With DFT-HSE06, we obtain for SnGeSi [P3m1] a volume of the conventional unit cell of 154.0 Å³, a number of formula units Z of 2 and a volume per atom of 25.67 Å³.